Simulation summary

When PrPd₂Cu₃(211) surface (Imm2) is calculated with r2SCAN meta-GGA, the surface energy is 1.5 J/m2.
When YSc2HfN4 (P2/m) is calculated with r2SCAN meta-GGA, the field gradient Vzz (Y) is -2.03 ×10²¹ V/m², the field gradient's asymmetry (Y) is 0.14, the field gradient Vzz (Hf) is -4.80 ×10²¹ V/m², the field gradient's asymmetry (Hf) is 0.36, the quadrupole coupling size (Hf) is 391 MHz and the highest NQR line (Hf) is 82.7 MHz.